r²SCAN run on tetragonal Mg-Pd-Au compound MgPdAu6 (space group #139) finished: volume of the conventional unit cell (Z = 2) = 272.9 Å³
r²SCAN run on triclinic K4U5O15(TeO3)2 (space group #2) finished: volume of the conventional unit cell (32 atoms) = 548.2 Å³
PBE+D3(BJ) run on β-gallium(II) sulfide finished: volume of the conventional unit cell = 172.5 Å³, number of formula units Z = 4, volume per atom = 21.56 Å³
PBE run on trigonal Al3PAsSb (space group #156) finished: volume of the conventional unit cell = 150.1 Å³, number of atoms in the cell = 6
PBE run on trigonal Au-Bi-In-Sn compound Au3Bi3In2Sn (space group #156) finished: volume of the conventional unit cell (Z = 1) = 246.7 Å³
PET-OMat-S (machine-learned potential) run on tetragonal TaNbCo2Ge2 (tantalum niobium cobalt germanide) (space group #115) finished: volume of the conventional unit cell = 93.26 Å³, number of atoms in the cell = 6
r2SCAN+U run on monoclinic Pu2Cl3F (space group #12) finished: volume of the conventional unit cell = 620.4 Å³, number of atoms in the cell = 24, volume per atom = 25.85 Å³
HSE06 run on chalcopyrite MgSiP2 (space group I-42d) finished: volume of the conventional unit cell = 332.8 Å³, number of atoms in the cell = 16
HSE12s run on Y3Ag2AuCu3In3 (space group Imm2) finished: volume of the conventional unit cell (24 atoms) = 479.2 Å³, volume per atom = 19.97 Å³
PBEsol run on orthorhombic Ti-Hf-In compound Ti12Hf3In (space group #44) finished: volume of the conventional unit cell = 570.4 Å³, number of formula units Z = 2
PET-OMAD-S (machine-learned potential) run on tetragonal MgCdZn2Se4 (magnesium cadmium zinc selenide) (space group #121) finished: volume of the conventional unit cell (16 atoms) = 394.5 Å³
r²SCAN run on CuCoS2 (space group I-42d) finished: volume of the conventional unit cell (Z = 4) = 274.6 Å³